r2SCAN+rVV10 predicts that Mg2SbTe6Tl3 (C2/m) has a quadrupole coupling size (Sb) of 23.3 MHz and a highest NQR line (Sb) of 7.00 MHz.
r2SCAN+rVV10 gives Pm-3m NbIr3(111) on Pm-3m LuMg(111) a work of separation of 4.04 J/m², a shortest distance across of 2.71 Å and a contact potential of 2.50 eV.
r²SCAN predicts that Al4Nb3Ti (Pmn2_1) has an interband ε2 (3 eV) of 19 and an interband ε2 (5 eV) of 9.9.
r²SCAN gives Ga2Mn2Si (P-3m1) a field gradient Vzz (Mn) of 1.16 ×10²¹ V/m², a field gradient's asymmetry (Mn) of 0.00, a quadrupole coupling size (Mn) of 9.29 MHz, a highest NQR line (Mn) of 2.79 MHz, a field gradient Vzz (Ga) of -8.11 ×10²¹ V/m² and a field gradient's asymmetry (Ga) of 0.00.